{"formula": "stannite CdCu2GeSe4", "xc": "r2SCAN+rVV10", "total spin moment per formula unit [μB]": 0.00}
{"formula": "Ba15CaO48Ti12Zr4", "sg": "R3m", "xc": "HSE06", "total spin moment per formula unit [μB]": 0.00}
{"formula": "Cu3Fe6Ni2Pd", "sg": "P4/mmm", "xc": "r2SCAN", "remark": "another spin order may be lower", "total spin moment per formula unit [μB]": 19.19}
{"formula": "CeHI2", "sg": "P6_3/mmc", "xc": "rev-vdW-DF2+SOC", "remark": "another spin order may be lower", "total spin moment per formula unit [μB]": 0.98}
{"formula": "CuSc3Si2", "sg": "Pnma", "xc": "r2SCAN+rVV10", "total spin moment per formula unit [μB]": 0.00}
{"formula": "S4SnV", "sg": "P2/m", "xc": "LDA", "remark": "another spin order may be lower", "total spin moment per formula unit [μB]": 0.60}
{"formula": "ClOTi", "sg": "Pmmn", "xc": "revPBE", "remark": "it relaxed far from the starting structure; in its own antiferromagnetic order", "total spin moment per formula unit [μB]": 0.00}
{"formula": "CsO3P", "sg": "C222_1", "xc": "r2SCAN", "total spin moment per formula unit [μB]": 0.00}
{"formula": "MgCo5", "sg": "P-62m", "xc": "AM05", "remark": "another spin order may be lower", "total spin moment per formula unit [μB]": 7.19}
{"formula": "Cd5Mg3NSb", "sg": "P4mm", "xc": "r2SCAN", "total spin moment per formula unit [μB]": 0.00}
{"formula": "ZnPdV2O6", "sg": "C2/m", "xc": "r2SCAN+U", "remark": "the magnetic order is undecided", "total spin moment per formula unit [μB]": 0.42}
{"formula": "AgBiOTe", "sg": "P4/nmm", "xc": "r2SCAN", "total spin moment per formula unit [μB]": 0.00}
{"formula": "CRu3Ta", "sg": "Pm-3m", "xc": "r2SCAN", "total spin moment per formula unit [μB]": 0.00}
{"formula": "AgCu2F7Rb2", "sg": "I4/mmm", "xc": "r2SCAN+U", "total spin moment per formula unit [μB]": 0.00}
{"formula": "La3N6UZr2", "sg": "C2/m", "xc": "r2SCAN", "total spin moment per formula unit [μB]": 0.00}
{"formula": "In2NiSr6", "sg": "P2_1/c", "xc": "r2SCAN", "total spin moment per formula unit [μB]": 0.26}